DFT results

Compound  Space group  System  Functional  Remark  ε⊥ (normal to the (001) plane) [%]
TiCd  P4/nmm  +1% biaxial strain in the (001) plane  DFT-PBEsol  -  -0.977
zincblende zinc sulfide  -  (001) in-plane biaxial strain of +1%  DFT-PBEsol  doubtful  -1.240